Calculated properties

crystal	theory	maximum phonon frequency ω_max at Γ (with NAC) [cm^-1]
dinickel orthosilicate spinel	r²SCAN+U, with HSE06's ε∞	948